First-principles data

Q: What does r2SCAN with HSE06 band edges give for N replacing S (N_S) in stannite Cu2BeSnS4 (at the chemical potential limit most favorable to the defect)?
A: The defect formation energy at mid-gap is 2.06 eV.

Q: What does r2SCAN with HSE06 band edges give for interstitial H in Sr2MgMoO6 [I4/m] (in the growth that favours it most) (remark: further charges may be stable)?
A: The defect formation energy at mid-gap is 0.13 eV.

Q: What does r2SCAN+rVV10 with HSE06 band edges give for Li in an interstitial position (Li_i) in SI2O6 [C2/c] (equilibrated with the crystal's decomposition phases) (remark: further charges may be stable)?
A: The defect formation energy at mid-gap is 1.40 eV.

Q: What does r2SCAN with HSE06 band edges give for F replacing O (F_O) in SrMoO4 [P2_1/c] (4e site at (0.34, 0.6, 0.01), most favorable growth conditions for the defect) (remark: further charges may be stable)?
A: The defect formation energy at mid-gap is 0.34 eV.

Q: What does r2SCAN with HSE06 band edges give for a vacancy on the In sublattice (V_In) in InGa2N3 [Cmc2_1] (equilibrated with the crystal's decomposition phases) (remark: further charges may be stable)?
A: The defect formation energy at mid-gap is 6.03 eV.

Q: What does r2SCAN with HSE06 band edges give for H in an interstitial position (H_i) in Rb2Cd(SeO3)2 [R-3m] (at the chemical potential limit most favorable to the defect) (remark: further charges may be stable)?
A: The defect formation energy at mid-gap is 1.37 eV.

Q: What does r2SCAN with HSE06 band edges give for Li replacing Zn (Li_Zn) in monoclinic ZnSiO3 pyroxene (4e site at (0, 0.77, 0.25), most favorable growth conditions for the defect) (remark: further charges may be stable)?
A: The defect formation energy at mid-gap is 0.26 eV.

Q: What does r2SCAN with HSE06 band edges give for F on S's site in HgBeS2 [Pna21] (site 4a at 0.11 0.16 0.6, in the growth that favours it most)?
A: The defect formation energy at mid-gap is 1.29 eV.

Q: What does r2SCAN with HSE06 band edges give for a vacancy on the O sublattice (V_O) in Ag10Si4O13 [P-1] (Wyckoff position 2i (0.02, 0.79, 0.12), chemical potentials set by the decomposition products) (remark: further charges may be stable)?
A: The defect formation energy at mid-gap is 3.00 eV.

Q: What does r2SCAN+rVV10 with HSE06 band edges give for S on Cd's site in wurtzite CdS [P63mc] (in the growth that favours it most)?
A: The defect formation energy at mid-gap is 2.06 eV.

Q: What does r2SCAN+rVV10 with HSE06 band edges give for F replacing S (F_S) in Ag3VSe3S [R3m] (at the chemical potential limit most favorable to the defect)?
A: The defect formation energy at mid-gap is 1.31 eV.

Q: What does r2SCAN with HSE06 band edges give for Li replacing Sr (Li_Sr) in Sr3Al3Ge2SbO14 [P321] (at the chemical potential limit most favorable to the defect) (remark: further charges may be stable)?
A: The defect formation energy at mid-gap is 1.25 eV.

Q: What does r2SCAN+rVV10 with HSE06 band edges give for K replacing Ba (K_Ba) in BaAl2Te4 [P4/nbm] (at the chemical potential limit most favorable to the defect) (remark: further charges may be stable)?
A: The defect formation energy at mid-gap is -0.10 eV.

Task: estimate the r2SCAN with HSE06 band edges result for Cr replacing Ti (Cr_Ti) in Sr2Ti3O8 [C2/m] (Wyck. 4h, x/a = 0, y/b = 0.27, z/c = 0.5, allowed chemical potentials that minimize the defect's E_f).
Answer: defect formation energy at mid-gap 0.49 eV

Q: What does r2SCAN with HSE06 band edges give for F replacing Se (F_Se) in Ag2Al2SeS3 [C2] (at the chemical potential limit most favorable to the defect)?
A: The defect formation energy at mid-gap is 1.63 eV.

Q: What does r2SCAN with HSE06 band edges give for an Al-on-Cu antisite defect (Al_Cu) in Cu2Al2SeS3 [C2] (at the chemical potential limit most favorable to the defect)?
A: The defect formation energy at mid-gap is 1.90 eV.